First-principles data

TlPdTc2O8 [P-1] | r2SCAN shifted to the HSE06 gap | refractive index at long wavelengths 2.69 | electronic permittivity 7.26 | refractive index at 589 nm 2.51 | birefringence at long wavelengths 0.930 | birefringence at 589 nm 0.186 | onset of direct absorption at 1 per μm 1.37 eV